NbTe$_{3}$ (Cmcm) / r2SCAN+rVV10 / average imaginary part of the interband relative permittivity (800–2500 nm) 15
Sr$_{4}$Nb$_{2}$O$_{9}$ (P6$_{3}$/m), substitutional lithium impurity at the strontium site (Li$_{\mathrm{Sr}}$), site 4f at 1/3 2/3 0.14, in the growth that favours it most / r2SCAN with HSE06 band edges (remark: further charges may be stable) / defect formation energy ΔH$_{D}$,q (q = +1, E$_{F}$ = E$_{V}$) 0.94 eV / defect formation energy ΔH$_{D}$,q (q = 0, E$_{F}$ = E$_{V}$) 2.19 eV / defect formation energy ΔH$_{D}$,q (q = -1, E$_{F}$ = E$_{V}$) 3.28 eV